We ran DD-RSH-CAM on zirconium incorporated on the scandium sublattice in YScO$_3$ (No. 185) and found that its (+/0) defect level above the top of the valence band is 5.15 eV, its (+/0) defect level below the bottom of the conduction band is 1.30 eV, its (0/−) defect level above the top of the valence band is 5.73 eV and its (0/−) defect level below the bottom of the conduction band is 0.72 eV.